Simulation summary

At the r2SCAN+U level, Mn3Ge2O(PO4)6 [R-3, no. 148] shows a conventional cell volume (hexagonal axes) of 1394 Å³ and a number of atoms in the cell of 108. According to DFT (PBE), W4MoCAs4 [P3m1, no. 156] has a volume of the unit cell of 150.3 Å³ and a number of formula units Z of 1. According to r2SCAN+rVV10, LaOBr [R-3m, no. 166] has a volume of the conventional unit cell (hexagonal axes, Z = 6) of 437.6 Å³ and a volume per atom of 24.31 Å³. At the DFT (PBEsol) level, SnGeSi2O8 [Immm, no. 71] shows a volume of the unit cell (24 atoms) of 223.4 Å³ and a volume per atom of 9.307 Å³. According to r2SCAN meta-GGA, In2S [Cmcm, no. 63] has a volume of the unit cell (12 atoms) of 297.0 Å³. At the r2SCAN+rVV10 level, Cd3Be11Te14 [P-4m2, no. 115] shows a unit cell volume (28 atoms) of 695.8 Å³. According to r2SCAN meta-GGA, CaMg2Au2Al2 [R-3m, no. 166] has a unit cell volume (hexagonal axes, 21 atoms) of 434.1 Å³. According to PET-MAD-S 1.6 (machine-learned potential), K4H3F [I4/mmm] has a volume of the unit cell (Z = 2) of 338.1 Å³.